First-principles data

UBa$_{2}$Na$_{2}$O$_{2}$S$_{4}$ (space group #2) / HSE06 / unit-cell volume (Z = 1): 258.2 Å³
Cs4Cu2PdS6 (space group C2/m) / r²SCAN / volume of the conventional unit cell: 836.7 Å³ / number of atoms in the cell: 26 / volume per atom: 32.18 Å³
Re$_{2}$MoCa$_{2}$O$_{12}$ (space group #15) / r²SCAN / unit-cell volume (68 atoms): 971.0 Å³ / volume per atom: 14.28 Å³
InCuAg (space group #74) / MACE-MPA-0 (machine-learned potential) / conventional cell volume: 217.5 Å³ / number of formula units Z: 4
HfMnAu4 (space group C2/m) / HISS / unit cell volume: 214.7 Å³ / number of atoms in the cell: 12
Sn$_{3}$ZrSe$_{8}$ (space group #10) / rVV10 / unit cell volume: 322.1 Å³ / number of atoms in the cell: 12 / volume per atom: 26.85 Å³
Zr$_{6}$ON$_{5}$ (space group #12) / r²SCAN / volume of the unit cell (24 atoms): 289.9 Å³
Ta$_{2}$ScCN$_{2}$ (space group #166) / r²SCAN / cell volume V (hexagonal axes): 195.5 Å³ / number of atoms in the cell: 18 / volume per atom: 10.86 Å³
tantalum diantimonide (TaSb$_{2}$) (space group #12) / r²SCAN / unit cell volume (12 atoms): 272.9 Å³ / volume per atom: 22.74 Å³
HfBa$_{6}$O$_{8}$ (space group #225) / HSE06 / unit cell volume: 1235 Å³ / number of atoms in the cell: 60
BiSn (space group #194) / PET-OMat-S (machine-learned potential) / unit-cell volume: 134.5 Å³ / number of formula units Z: 2
Cd$_{4}$RhLa$_{2}$Ge$_{2}$ (space group #139) / r²SCAN / cell volume V (Z = 2): 434.3 Å³ / volume per atom: 24.13 Å³
Sn$_{8}$AuNi (space group #21) / r²SCAN / unit cell volume (20 atoms): 482.2 Å³
ZrPtSe2Te2 (space group Cm) / SCAN+rVV10 / cell volume: 308.0 Å³ / number of formula units Z: 2
ZnMg$_{4}$O$_{5}$ (space group #71) / SevenNet-0+D3(BJ) (machine-learned potential) / conventional cell volume: 188.6 Å³ / number of formula units Z: 2
MgHg3ZnTe5 (space group R3m) / MACE-MPA-0 (machine-learned potential) / unit cell volume (hexagonal axes): 1055 Å³ / number of formula units Z: 3 / volume per atom: 35.15 Å³
MnBe$_{3}$ (space group #221) / PBEsol / unit cell volume (Z = 1): 33.50 Å³
strontium chromate (SrCrO$_{4}$) (space group #14) / PBE+D3 / volume of the unit cell: 347.3 Å³ / number of atoms in the cell: 24
rutile stannic oxide (space group #136) / MACE-MPA-0 (machine-learned potential) / conventional cell volume: 75.20 Å³ / number of formula units Z: 2 / volume per atom: 12.53 Å³
AgCu5Sb2 (space group Amm2) / PBE / volume of the unit cell (Z = 2): 260.2 Å³
Ni4AgCuSn2 (space group R-3m) / MACE-MPA-0 (machine-learned potential) / volume of the unit cell (hexagonal axes): 337.3 Å³ / number of formula units Z: 3
FeNiSe$_{2}$ (space group #115) / r2SCAN+rVV10 (remark: not the ground state; doubtful) / unit-cell volume (4 atoms): 77.74 Å³
Rb2CdPbTe4 (space group I-42m) / r²SCAN / volume of the conventional unit cell (Z = 2): 604.9 Å³
WTiCrN$_{3}$ (space group #156) / PBE (remark: doubtful) / unit cell volume (12 atoms): 113.0 Å³
Cu2FeAlO5 (space group P-1) / r2SCAN+U / cell volume: 733.0 Å³ / number of formula units Z: 8
MnPt$_{2}$Co$_{3}$ (space group #123) / PET-OMat-S (machine-learned potential) / unit-cell volume (6 atoms): 76.71 Å³
tavorite-type ferric hydroxysulfate (space group #15) / r²SCAN / unit-cell volume: 349.8 Å³ / number of formula units Z: 4 / volume per atom: 10.93 Å³
In$_{6}$NP$_{5}$ (space group #25) / PET-OMat-S (machine-learned potential) / unit-cell volume (12 atoms): 293.3 Å³
Al$_{3}$TaZr$_{4}$ (space group #140) / r²SCAN / volume of the conventional unit cell: 636.8 Å³ / number of formula units Z: 4 / volume per atom: 19.90 Å³
InGeSbO6 (space group P312) / r²SCAN / volume of the unit cell: 102.0 Å³ / number of formula units Z: 1 / volume per atom: 11.33 Å³
Cs3In4Ga5 (space group I-4m2) / r²SCAN / conventional cell volume: 719.5 Å³ / number of atoms in the cell: 24 / volume per atom: 29.98 Å³
Ga$_{2}$InO$_{3}$N (space group #12) / HSE06 / unit cell volume (28 atoms): 323.7 Å³